DFT results

We ran DFT-r2SCAN on the La_In defect in a-In40O60 (mean over sites, Fermi level at the valence band's top, against double hcp La and tetragonal In) (remark: the same calculation in HSE06 failed its lab check; a learned potential made the glass) and found that its E_form for charge state +1 is -4.29 eV and its E_form for charge state 0 is -4.24 eV. When the C_O defect in a-Te33.33O66.67 (site-averaged, EF at VBM, referenced to graphite and molecular O2) is calculated with DFT-r2SCAN (remark: the same calculation in HSE06 failed its lab check; a learned potential made the glass), the E_form for charge state +2 is -0.31 eV, the E_form for charge state +1 is 1.68 eV, the E_form for charge state 0 is 2.99 eV, the E_form for charge state -1 is 4.98 eV and the E_form for charge state -2 is 6.61 eV. When interstitial Ca in amorphous ZrO2 (mean over sites, Fermi level at the valence band's top, against fcc Ca) is calculated with DFT-r2SCAN (remark: the same calculation in HSE06 failed its lab check; a learned potential made the glass), the E_form for charge state +2 is -7.45 eV, the E_form for charge state +1 is -3.97 eV and the E_form for charge state 0 is -0.26 eV. When the Sb_Nb defect in a-Nb28.57O71.43 (averaged over sites, EF = E_VBM, chemical potentials from rhombohedral Sb and bcc Nb) is calculated with DFT-r2SCAN (remark: the same calculation in HSE06 failed its lab check; a learned potential made the glass), the E_form for charge state +1 is 4.99 eV, the E_form for charge state 0 is 5.21 eV, the E_form for charge state -1 is 8.31 eV and the E_form for charge state -2 is 9.93 eV. When the As_N defect in a-Si42.86N57.14 (averaged over sites, EF = E_VBM, chemical potentials from black As and the N2 molecule) is calculated with DFT-r2SCAN (remark: the same calculation in HSE06 failed its lab check in oxides; a learned potential made the glass; a lower structure may be missing), the E_form for charge state +1 is 4.48 eV, the E_form for charge state 0 is 4.46 eV and the E_form for charge state -1 is 6.92 eV. We ran DFT-r2SCAN on the Br_O defect in a-Sn33.33O66.67 (⟨E_f⟩ over sites, EF − E_VBM = 0 eV, reservoirs: Br2 solid and O2 molecules) (remark: the same calculation in HSE06 failed its lab check; a learned potential made the glass) and found that its E_form for charge state +1 is 2.20 eV. We ran DFT-r2SCAN on interstitial Al in amorphous InGaZnO4 (mean over sites, Fermi level at the valence band's top, against fcc Al) (remark: the same calculation in HSE06 failed its lab check; a learned potential made the glass) and found that its E_form for charge state +3 is -8.29 eV. When the Sn_Si defect in a-Si33.33O66.67 (site-mean value, EF = 0 eV relative to the VBM, reservoirs gray Sn (α phase) and Si) is calculated with DFT-r2SCAN (remark: the same calculation in HSE06 failed its lab check; a learned potential made the glass), the E_form for charge state +1 is 5.20 eV, the E_form for charge state 0 is 4.91 eV, the E_form for charge state -1 is 9.46 eV and the E_form for charge state -2 is 14.45 eV. We ran DFT-r2SCAN on Si on Y's site in amorphous Y2O3 (mean over sites, Fermi level at the valence band's top, against Si and hcp Y) (remark: the same calculation in HSE06 failed its lab check; a learned potential made the glass) and found that its E_form for charge state +1 is 0.09 eV, its E_form for charge state 0 is 3.77 eV and its E_form for charge state -1 is 6.99 eV. When O on N's site in amorphous Si4O5N2 (mean over sites, Fermi level at the valence band's top, against O2 molecules and N2 molecules) is calculated with DFT-HSE06 (remark: this method failed its lab check in oxides; a learned potential made the glass; HSE06 spreads holes too much in silica; a lower structure may be missing; the carrier often lies away from the defect), the E_form for charge state -1 is 2.53 eV. When the Ge_Ti defect in a-Ti33.33O66.67 (site average at EF = Ev, reservoirs: elemental Ge and ω-Ti metal) is calculated with DFT-r2SCAN (remark: the same calculation in HSE06 failed its lab check; a learned potential made the glass), the E_form for charge state +1 is 4.42 eV, the E_form for charge state 0 is 4.85 eV, the E_form for charge state -1 is 7.74 eV and the E_form for charge state -2 is 10.94 eV. When the Hf_Al defect in a-Al50N50 (averaged over sites, EF − Ev = 0, μ(Hf) = E(hcp Hf) and μ(Al) = E(fcc Al) per atom) is calculated with DFT-r2SCAN (remark: the same calculation in HSE06 failed its lab check in oxides; a learned potential made the glass), the E_form for charge state +1 is -1.02 eV, the E_form for charge state 0 is 1.35 eV and the E_form for charge state -1 is 3.91 eV. When the neutral Vac_O defect in wurtzite BeO (charge state 0) is calculated with RPA+ on r2SCAN's orbitals (remark: this method missed its lab check), the defect formation energy (reference: ½ O2, isolated molecule) is 7.97 eV. We ran DFT-r2SCAN on the Ce_W defect in a-W25O75 (site-averaged, EF at VBM, μ from fcc Ce and bcc W) (remark: the same calculation in HSE06 failed its lab check; a learned potential made the glass) and found that its E_form for charge state 0 is -0.86 eV, its E_form for charge state -1 is 0.74 eV, its E_form for charge state -2 is 1.23 eV and its E_form for charge state -3 is 3.72 eV.